Calculated properties

RbBa₂AgHg₂Se₂S₂F₂ (C2/m)
functional: r²SCAN
unit cell volume: 1210 Å³
number of formula units Z: 4

Zr₂CoSb (P2₁/m)
functional: HISS
unit cell volume (Z = 2): 155.9 Å³
volume per atom: 19.49 Å³